Task: estimate the HSE06 hybrid DFT result for HfZr3O8 (I-42m) (-0.75% biaxial strain in the (100) plane) (remark: doubtful: the differences between the cells may be largely numerical noise or rounding).
Answer: strong optical absorption onset E_onset at 10 μm⁻¹ 5.900 eV and imaginary part of the refractive index at 193 nm 0.466

Q: What does r²SCAN+U give for FeLiO₆Pm₂ (R3̄)?
A: The electron effective mass is 3.20 m_e.

Q: What does r²SCAN+SOC give for hole-type charge carriers in BiScSe₃ (R3m) (remark: The undoped crystal's own electrons and holes change the coefficient by 10 μV/K or more up to 10¹⁸ per cm³ at 600 K and up to 10¹⁹ at 900 K, and the second set's often at heavier doping and lower temperature too. Those values hang on the gap, and on giving electrons and holes the same relaxation time. r2SCAN usually makes a gap too narrow. HSE06 gives these bands a gap of 0.65 eV)?
A: The maximum PF/τ at 300 K with a Seebeck coefficient of at least 100 μV/K in magnitude is 3.4 ×10¹⁰ W/(m K² s).

Task: estimate the r2SCAN meta-GGA result for PdPtZnGa (F-43m).
Answer: cell volume per atom 14.3 A^3/atom

Task: estimate the DFT (PBEsol) result for Al₈Fe₄Hf (I4/mmm) (at 5 GPa).
Answer: calculated band gap E_g 0.00 eV

Q: What does BEEF-vdW give for Ir₃Zn₇ (C2/m)?
A: The average DOS within approximately ±0.2 eV of the Fermi level is 0.285 states/eV per atom.

Q: What does r2SCAN meta-GGA give for CaIrAu (Imma)?
A: The average DOS within approximately ±0.2 eV of the Fermi level is 0.732 states/eV per atom, the direction-averaged Drude plasma frequency is 3.465 eV and the ρ × λ (directional average) is 15.70 10⁻¹⁶ Ω m².

Task: estimate the r²SCAN+rVV10 result for Al₅CuTe₈ (C2).
Answer: RMS atomic displacement (Cu, a axis, 298 K) 0.135 Å, u_rms(Cu) along b at 298 K 0.134 Å, Cu c-axis RMS displacement at 298 K 0.134 Å, RMS atomic displacement (Al, a axis, 298 K) 0.113 Å, u_rms(Al) along b at 298 K 0.111 Å and Al c-axis RMS displacement at 298 K 0.112 Å

Task: estimate the vdW-DF-cx result for MgCr2O4 (Fd-3m).
Answer: heat of formation -2.31 eV atom⁻¹
As measured, it has a formation enthalpy of -426.3 kcal/mol (298 K).

Q: What does r2SCAN meta-GGA give for Co₆Ge₆Mg (P6/mmm)?
A: The reflection dip wavelength λ_dip is 440 nm and the reflectance R(λ_dip) is 40 %.

Task: estimate the r²SCAN+U result for La₃MoO₆ (R3̄) (at 600 K).
Answer: median mean free path of heat carriers 44 nm, median group velocity v_g of the heat carriers 2.5 km s⁻¹ and median relaxation time of heat-carrying phonons 13 ps

Q: What does r2SCAN meta-GGA give for O₆Sr₂TiZr (Fm3̄m)?
A: The Zr 4d PDOS per atom integrated over occupied states is 1.9, the centroid of the occupied Zr 4d PDOS (E_VBM = 0) is -3.18 eV, the Ti 3d PDOS per atom integrated over occupied states is 1.9, the centroid of the occupied Ti 3d PDOS (E_VBM = 0) is -3.22 eV, the O 2p PDOS per atom integrated over occupied states is 5.1 and the centroid of the occupied O 2p PDOS (E_VBM = 0) is -2.08 eV.